{"compound": "Sc4GeS3", "system": "(100) slab, ~8 Å thick, outermost Sc replaced by In", "method": "DFT-LDA", "vacuum work function [eV]": 4.1}
{"compound": "Cd5Te4S", "space_group": "I-4", "method": "HSE06 hybrid DFT", "calculated direct band gap [eV]": 1.53}
{"compound": "KCoScCl6", "space_group": "#5", "method": "r2SCAN+U+rVV10 shifted to the HSE06 gap", "direct absorption onset at α = 1 μm⁻¹ [eV]": 4.59, "calculated onset–gap separation (E_onset − E_gap) [eV]": 0.11, "direct absorption onset at α = 10 μm⁻¹ [eV]": 5.18, "α_direct at λ = 589 nm [per μm]": 0.00, "maximum theoretical PV efficiency for a 0.5-micrometer-thick absorber (direct absorption only) [%]": 0.0}
{"compound": "CaRhTeO6", "space_group": "#163", "method": "r2SCAN meta-GGA", "minimum tellurium–oxygen bond distance d_min [Å]": 1.94, "minimum rhodium–oxygen bond distance d_min [Å]": 1.99, "minimum calcium–oxygen bond distance d_min [Å]": 2.38}
{"compound": "(100) BaV(PO4)2 surface", "space_group": "#12", "system": "terminated by O over O, from the bulk band edges", "method": "r2SCAN+U", "surface electron affinity [eV]": 6.2}
{"compound": "TaW3Ni2", "space_group": "#42", "method": "r2SCAN meta-GGA", "lowest ω_opt(Γ) (< 0 if imaginary) [cm-1]": 71.73}
{"compound": "Sc3Fe4P4", "space_group": "Immm", "method": "r2SCAN meta-GGA", "shear modulus G [GPa]": 71.5, "elastic modulus [GPa]": 176, "Poisson ratio (ν)": 0.23, "mass density [g/cm^3]": 5.21, "B [GPa]": 97.2, "universal anisotropy index A^U": 1.9}
{"compound": "cubic K3Sb", "space_group": "#225", "system": "H at an interstitial site (H_i)", "method": "r2SCAN+rVV10 with HSE06 band edges", "unpaired electron number in the q = +1 state": 0.00, "unpaired electron number in the q = 0 state": 1, "unpaired electron number in the q = -1 state": 0.00}
{"compound": "zinc-blende GaAs", "space_group": "F-43m", "system": "N on As's site next to Sn on Ga's site", "method": "HSE06 hybrid DFT", "total magnetization for charge state q = +1 [μB]": 0, "total magnetization for charge state q = 0 [μB]": 1, "total magnetization for charge state q = -1 [μB]": 0}
{"compound": "Li2BaSrAsP", "space_group": "P3m1", "method": "r2SCAN meta-GGA", "⟨q_Bader⟩(Li) [e]": 0.85, "⟨q_Bader⟩(Ba) [e]": 1.29, "⟨q_Bader⟩(Sr) [e]": 1.40, "⟨q_Bader⟩(As) [e]": -2.19, "⟨q_Bader⟩(P) [e]": -2.21}
{"compound": "YZn3Mn4O12", "space_group": "#204", "method": "r2SCAN+U", "unscreened Drude plasma energy [eV]": 2.31, "percentage of solar radiation absorbed by an opaque slab [%]": 75, "daylight transmittance of a 10 nm film [%]": 59, "mean interband ε″ (800–2500 nm)": 2.4}
{"compound": "Cs2PdBr2Cl2", "space_group": "#65", "method": "r2SCAN+rVV10", "average Bader volume of Cs [Å^3]": 37.6, "average Bader volume of Pd [Å^3]": 24.7, "average Bader volume of Br [Å^3]": 39.0, "average Bader volume of Cl [Å^3]": 31.8}
{"compound": "Li8Bi2PdO10", "space_group": "#12", "method": "r2SCAN meta-GGA", "vibrational free energy at 50 K [meV atom⁻¹]": 63, "vibrational free energy at 100 K [meV atom⁻¹]": 62, "vibrational free energy at 200 K [meV atom⁻¹]": 54, "vibrational free energy at 298 K [meV atom⁻¹]": 38, "vibrational free energy at 600 K [meV atom⁻¹]": -47, "vibrational free energy at 1000 K [meV atom⁻¹]": -216}
{"compound": "Hf5TaC6", "space_group": "#12", "method": "r2SCAN meta-GGA", "46 component of the elastic stiffness tensor in Voigt notation [GPa]": 10.5}
{"compound": "YAgZnAl", "space_group": "#216", "method": "r2SCAN meta-GGA", "minimum silver–aluminum bond distance d_min [Å]": 2.90, "minimum yttrium–silver bond distance d_min [Å]": 2.90, "minimum yttrium–zinc bond distance d_min [Å]": 2.90}
{"compound": "Ca8Pd2Ga", "space_group": "#8", "method": "r2SCAN meta-GGA", "plasma energy [eV]": 2.24, "Fermi-surface rms average of vF [×10⁵ m/s]": 3.28, "ρλ [×10⁻¹⁶ Ω m²]": 34.5, "smallest principal plasma frequency [eV]": 2.07, "Drude plasma energy (maximum over directions) [eV]": 2.43, "figure of merit ρλ along the optimal transport axis [×10⁻¹⁶ Ω m²]": 29.9}
{"compound": "BiBO3", "space_group": "#14", "system": "Si at the B position (Si_B)", "method": "r2SCAN with HSE06 band edges", "zero-phonon line for hole capture in charge state 0 [eV]": 3.26, "Franck–Condon relaxation energy on hole trapping by the 0 charge state [eV]": 1.49, "average phonon energy ⟨ħω⟩ for hole trapping at a defect of charge 0 [meV]": 48, "lower limit on the Huang–Rhys factor for hole capture by a center of charge 0": 31.1, "classical energy barrier for hole capture by multiphonon emission at charge 0 [eV]": 0.53, "peak emission energy Eem for hole capture at charge 0 (if radiative) [eV]": 1.77}
{"compound": "TlGaZrCl6", "space_group": "#163", "method": "r2SCAN+rVV10", "electron DOS mass mde [m_0]": 7.9, "effective density of states at the conduction band edge at 300 K [per cm³]": 5.6e+20, "gap to the next-higher conduction band [eV]": 0.00, "valence-band hole effective mass [m_0]": 3.9, "DOS effective mass m*_DOS (holes) [m_0]": 2.9, "valence-band effective DOS at 300 K [per cm³]": 1.2e+20}
{"compound": "FeSi-type CrGe", "method": "DFT-LDA", "remark": "doubtful", "atomic volume [Å³/atom]": 13}
{"compound": "CuGaO2", "space_group": "Pna21", "method": "r2SCAN meta-GGA", "c-axis hole mass mh,c [m_0]": 11, "hole effective mass along the b axis [m_0]": 12, "a-axis hole effective mass [m_0]": 34}
{"compound": "LiNi6O6F", "space_group": "#139", "method": "r2SCAN+U", "splitting between the top valence band and the next same-spin band [eV]": 0.01}
{"compound": "Ni12Al4C", "space_group": "P4/mmm", "method": "r2SCAN meta-GGA", "⟨q_Bader⟩(Ni) [e]": -0.56, "⟨q_Bader⟩(Al) [e]": 1.92, "⟨q_Bader⟩(C) [e]": -1.00}
{"compound": "C14H16F2N2O3", "space_group": "#2", "method": "r2SCAN+rVV10", "electron DOS mass mde [m_0]": 10, "effective density of states at the conduction band edge at 300 K [per cm³]": 8.4e+20, "gap to the next-higher conduction band [eV]": 0.01, "valence-band hole effective mass [m_0]": 8.2, "DOS effective mass m*_DOS (holes) [m_0]": 8.4, "valence-band effective DOS at 300 K [per cm³]": 6.1e+20}
{"compound": "SrIrCuSi2", "space_group": "#119", "method": "r2SCAN meta-GGA", "λ_dip (reflectance) [nm]": 510, "minimum reflectance of the dip [%]": 30}
{"compound": "MnRu3", "space_group": "#194", "method": "r2SCAN+DMFT at 600 K with a fixed double counting", "resistivity change with the assumed scattering rate scaled by 0.1 [%]": 72}
{"compound": "Heusler ScPd2In", "space_group": "#225", "method": "DFT-LDA", "atomic volume [Å³/atom]": 16}
{"compound": "Li2Ce2Ge3", "space_group": "#63", "method": "r2SCAN meta-GGA", "plasma energy [eV]": 1.29, "Fermi-surface rms average of vF [×10⁵ m/s]": 2.26, "ρλ [×10⁻¹⁶ Ω m²]": 73.4, "smallest principal plasma frequency [eV]": 0.85, "Drude plasma energy (maximum over directions) [eV]": 1.47, "figure of merit ρλ along the optimal transport axis [×10⁻¹⁶ Ω m²]": 56.3}
{"compound": "LaPd4Pt2", "space_group": "#139", "method": "r2SCAN meta-GGA", "real part of the relative permittivity at 633 nm": -2.4, "imaginary part of the relative permittivity at 633 nm": 19}
{"compound": "BiSbSTe2", "space_group": "Imm2", "method": "HSE06 hybrid DFT", "calculated Eg [eV]": 0.0}
{"compound": "wurtzite HgSe", "space_group": "#186", "method": "vdW-DF3-opt1", "energy difference ΔE with respect to the P63/mmc phase [meV atom⁻¹]": -98.46}
{"compound": "Cs4ScNp3S8", "space_group": "R-3m", "method": "r2SCAN+rVV10", "saturation magnetisation μ_0M_s [T]": 0.30}
{"compound": "LaNi5B2", "space_group": "Immm", "method": "r2SCAN meta-GGA", "real part of the relative permittivity at 633 nm": -6.4, "imaginary part of the relative permittivity at 633 nm": 25}